DFT results

rhombohedral GaAlO₃ [R3c, No. 161] | WC | volume of the conventional unit cell (hexagonal axes, 30 atoms): 278.1 Å³
monoclinic AgHgPS₃ [Cc, No. 9] | DFT-r2SCAN | volume of the conventional unit cell: 530.2 Å³ | number of formula units Z: 4 | volume per atom: 22.09 Å³